Calculated properties

1. InGa₂AlAs₄ [I4̄, No. 82]: PBEsol calculated smallest direct gap 0.550 eV
2. Sn2Ge3S2Se3 [R3m]: HSEsol calculated smallest direct gap 0.398 eV
3. Zn₃HgCd₆S₂Te₈ [P1, No. 1]: HSE06 calculated smallest direct gap 1.314 eV
4. GaAlN₂ [P3m1, No. 156], +1.2% biaxial strain in the (10-10) plane: HSE06 calculated smallest direct gap 3.984 eV
5. AlSiO3 [P-31m], +1% uniaxial strain along [1-100]: HSE06 calculated smallest direct gap 7.092 eV, hole mass (harmonic mean over directions) 0.790 m_e, energy relative to the unstrained cell 1.089 meV/atom, uniaxial stress, positive in tension 3.236 GPa
6. Cs₃Ag₂Cl₃Br₂(100) [I4/mmm, No. 139], 10.2 Å film: HISS calculated smallest direct gap 4.605 eV
7. In2HfO5, (001) film, about 11 Å thick (on the ordered crystal's own axes), with Ga for the outermost In: N12-SX calculated smallest direct gap 3.974 eV
8. MgCdSSe [P3m1]: PBEsol calculated smallest direct gap 1.369 eV
9. Zn₄S₂SeTe [P3m1, No. 156], -1% uniaxial strain along [0001]: HSE06@PBE calculated smallest direct gap 1.183 eV
10. InScO₃ [R3c, No. 161]: HSE06 calculated smallest direct gap 4.404 eV
11. LiAuMoO₄ [I4̄, No. 82]: BEEF-vdW calculated smallest direct gap 2.117 eV
12. SrPb₅Te₆ [C2/m, No. 12], +3% biaxial strain in the (001) plane, other dimensions held: revPBE0 calculated smallest direct gap 2.277 eV